Calculated properties

Formula & Space group & System & Theory & Remark & Result & experimental value \\
\hline
monoclinic La2YScTe4 & P2/m & - & r2SCAN+rVV10 & - & energy above hull (E_hull) 37 meV atom⁻¹; cohesive energy 5.00 eV/atom; density of states at the Fermi level 0.64 per eV per atom; bare linear specific-heat coefficient γ_b 12.16 mJ/(mol K²); crystallographic density D_x 6.32 g/cc; E_form (SOC) -1.611 eV/atom & - \\
cubic Ba4MgSb3O12 & Im-3m & - & r2SCAN & - & energy above hull (E_hull) 41 meV atom⁻¹; cohesive energy 5.01 eV/atom; density of states at the Fermi level 0.08 per eV per atom; bare linear specific-heat coefficient γ_b 3.6 mJ/(mol K²); crystallographic density D_x 6.65 g/cc; E_form (SOC) -2.420 eV/atom & - \\
rhombohedral Al2CO & R-3m & - & r2SCAN & - & heat capacity at constant volume (50 K) 2.0 J/(mol K); heat capacity at constant volume (100 K) 15.2 J/(mol K); heat capacity at constant volume (200 K) 46.0 J/(mol K); heat capacity at constant volume (298 K) 65.6 J/(mol K); heat capacity at constant volume (600 K) 88.4 J/(mol K); heat capacity at constant volume (1000 K) 95.2 J/(mol K) & - \\
orthorhombic TiMnCo & Imma & - & r2SCAN & - & cohesive energy 4.47 eV/atom; density of states at the Fermi level 0.54 per eV per atom; bare linear specific-heat coefficient γ_b 3.84 mJ/(mol K²); crystallographic density D_x 6.62 g/cc & - \\
BaNiC2 & Amm2 & - & r2SCAN & - & heat capacity at constant volume (50 K) 19.6 J/(mol K); heat capacity at constant volume (100 K) 41.2 J/(mol K); heat capacity at constant volume (200 K) 66.4 J/(mol K); heat capacity at constant volume (298 K) 78.0 J/(mol K); heat capacity at constant volume (600 K) 90.8 J/(mol K); heat capacity at constant volume (1000 K) 95.6 J/(mol K) & - \\
K2AsH & Cmcm & - & r2SCAN, harmonic & - & ratio of the frequencies just above and just below the lowest phonon gap in r2SCAN (1 for a gapless spectrum) 2.35; zero-point energy (ZPE) calculated with r2SCAN 56.1 meV atom⁻¹; DFT (r2SCAN) vibrational entropy at T = 298 K 148.0 J/(mol K) & - \\
Ag2MnF6 & P-3 & - & r2SCAN+U & - & vibrational entropy S_vib at T = 50 K 42.3 J/(mol K); vibrational entropy S_vib at T = 100 K 101.7 J/(mol K); vibrational entropy S_vib at T = 200 K 197.1 J/(mol K); vibrational entropy S_vib at T = 298 K 269.1 J/(mol K); vibrational entropy S_vib at T = 600 K 412.2 J/(mol K); vibrational entropy S_vib at T = 1000 K 523.8 J/(mol K) & - \\
hexagonal Ti4NiGaN2 & P-6m2 & -1% axial strain in the [1-100] direction & PBEsol+DMFT & - & electronic specific heat coefficient 16.640 mJ/(mol K²) & - \\
cubic Sr6Mg23 & Fm-3m & - & r2SCAN & - & vibrational entropy S_vib at T = 50 K 102 J/(mol K); vibrational entropy S_vib at T = 100 K 345 J/(mol K); vibrational entropy S_vib at T = 200 K 745 J/(mol K); vibrational entropy S_vib at T = 298 K 1012 J/(mol K); vibrational entropy S_vib at T = 600 K 1505 J/(mol K); vibrational entropy S_vib at T = 1000 K 1870 J/(mol K) & - \\
WCr2 & - & (001) surface slab, thickness ~13 Å, Mo replacing the outermost Cr atoms & PBEsol+DMFT & - & electronic specific heat coefficient 5.841 mJ/(mol K²) & - \\
triclinic ZnGa2Te2Se2 & P1 & - & r2SCAN+rVV10 & - & vibrational entropy S_vib at T = 50 K 39.9 J/(mol K); vibrational entropy S_vib at T = 100 K 105.0 J/(mol K); vibrational entropy S_vib at T = 200 K 203.7 J/(mol K); vibrational entropy S_vib at T = 298 K 268.1 J/(mol K); vibrational entropy S_vib at T = 600 K 387.1 J/(mol K); vibrational entropy S_vib at T = 1000 K 476.0 J/(mol K) & - \\
CsTlBa2V2O8 & P21 & - & r2SCAN, harmonic & - & ratio of the frequencies just above and just below the lowest phonon gap in r2SCAN (1 for a gapless spectrum) 1.43; zero-point energy (ZPE) calculated with r2SCAN 56.2 meV atom⁻¹; DFT (r2SCAN) vibrational entropy at T = 298 K 410 J/(mol K) & - \\
orthorhombic FrYbMnSe3 & Cmcm & - & r2SCAN+rVV10 & - & density of states at the Fermi level 0.56 per eV per atom; bare linear specific-heat coefficient γ_b 7.92 mJ/(mol K²); crystallographic density D_x 6.21 g/cc; E_form (SOC) -1.555 eV/atom; N(E_F) with SOC 0.91 per eV per atom & - \\
monoclinic ordered Ba0.25Sr0.5Ca0.25 & P2/m & - & r2SCAN & - & density of states at the Fermi level 0.81 per eV per atom; bare linear specific-heat coefficient γ_b 1.90 mJ/(mol K²); crystallographic density D_x 2.64 g/cc & - \\
tetragonal TiFe2In & P4/mmm & - & PBEsol+DMFT & - & electronic specific heat coefficient 24.116 mJ/(mol K²) & - \\
D019 Fe3Ga & - & - & PBEsol+DMFT & - & electronic specific heat coefficient 82.92 mJ/(mol K²) & - \\
tetragonal LaCo8Si5 & I4/mcm & - & r2SCAN & - & energy above hull (E_hull) 33 meV atom⁻¹; cohesive energy 5.06 eV/atom; density of states at the Fermi level 0.35 per eV per atom; bare linear specific-heat coefficient γ_b 11.8 mJ/(mol K²); crystallographic density D_x 7.14 g/cc & - \\
Ta2Rh3Zn & P-3m1 & - & r2SCAN & - & energy above hull (E_hull) 102 meV atom⁻¹; cohesive energy 6.13 eV/atom; density of states at the Fermi level 0.58 per eV per atom; bare linear specific-heat coefficient γ_b 8.16 mJ/(mol K²); crystallographic density D_x 13.57 g/cc; E_form (SOC) -0.513 eV/atom & - \\
orthorhombic ordered TiCl1.5Br1.5 & Amm2 & biaxial ε_∥ = -1.5%, (010) plane & PBEsol+DMFT & - & electronic specific heat coefficient 14.844 mJ/(mol K²) & - \\
monoclinic Ti4Co2AgIn4 & P2/m & - & PBEsol+DMFT & - & electronic specific heat coefficient 22.35 mJ/(mol K²) & - \\
trigonal Mo2Al & P-3m1 & - & PBEsol+DMFT & - & electronic specific heat coefficient 3.984 mJ/(mol K²) & - \\
tetragonal YZr2Ga4 & I4/mmm & - & r2SCAN & - & energy above hull (E_hull) 123 meV atom⁻¹; cohesive energy 4.46 eV/atom; density of states at the Fermi level 0.72 per eV per atom; bare linear specific-heat coefficient γ_b 11.83 mJ/(mol K²); crystallographic density D_x 6.56 g/cc & - \\
cubic ScNi2 & Fd-3m & - & r2SCAN, quasi-harmonic to first order, at constant pressure, with the electrons' part, if any & - & C_P (r²SCAN, T = 300 K) 72.0 J/(mol K) & - \\
tetragonal Mg2Rh5GaSi2 & P4/mbm & - & r2SCAN & - & energy above hull (E_hull) 20 meV atom⁻¹; cohesive energy 5.06 eV/atom; density of states at the Fermi level 0.29 per eV per atom; bare linear specific-heat coefficient γ_b 7.0 mJ/(mol K²); crystallographic density D_x 7.87 g/cc & - \\
tetragonal Sc3CoPt2 & P4/mmm & - & PBEsol+DMFT & - & electronic specific heat coefficient 14.532 mJ/(mol K²) & - \\
amorphous Zr45Sc29Ta19Mg7 oxide & - & - & r2SCAN+rVV10 & a learned potential made the glass & lattice vibrational entropy at 300 K 2.23 k_B per atom; zero point energy E_ZP 69.7 meV atom⁻¹ & - \\
tetragonal LaNiCuGe2 & P4/nmm & - & r2SCAN & - & energy above hull (E_hull) 0.0 meV atom⁻¹; cohesive energy 4.71 eV/atom; density of states at the Fermi level 0.40 per eV per atom; bare linear specific-heat coefficient γ_b 4.70 mJ/(mol K²); crystallographic density D_x 7.70 g/cc & - \\
cubic V3Te & Pm-3n & - & r2SCAN & - & vibrational entropy S_vib at T = 50 K 5.2 J/(mol K); vibrational entropy S_vib at T = 100 K 24.8 J/(mol K); vibrational entropy S_vib at T = 200 K 70.4 J/(mol K); vibrational entropy S_vib at T = 298 K 104.8 J/(mol K); vibrational entropy S_vib at T = 600 K 170.8 J/(mol K); vibrational entropy S_vib at T = 1000 K 220.8 J/(mol K) & - \\
tetragonal CrRu6Sn & P4/mmm & - & PBEsol+DMFT & - & electronic specific heat coefficient 28.896 mJ/(mol K²) & - \\
trigonal KCr(SO4)2 & P-3 & - & r2SCAN+U & - & vibrational entropy S_vib at T = 50 K 18 J/(mol K); vibrational entropy S_vib at T = 100 K 61 J/(mol K); vibrational entropy S_vib at T = 200 K 145 J/(mol K); vibrational entropy S_vib at T = 298 K 214 J/(mol K); vibrational entropy S_vib at T = 600 K 373 J/(mol K); vibrational entropy S_vib at T = 1000 K 511 J/(mol K) & KCr(SO4)2 (trigonal): standard entropy = 240 J/(mol K) \\
Co2AuSn4 & R-3m & - & PBEsol+DMFT & - & electronic specific heat coefficient 10.493 mJ/(mol K²) & - \\
Y3Ir9Sn3Si2 & P-62m & - & r2SCAN & - & energy above hull (E_hull) 26 meV atom⁻¹; cohesive energy 6.38 eV/atom; density of states at the Fermi level 0.29 per eV per atom; bare linear specific-heat coefficient γ_b 11.4 mJ/(mol K²); crystallographic density D_x 13.75 g/cc; E_form (SOC) -0.728 eV/atom & - \\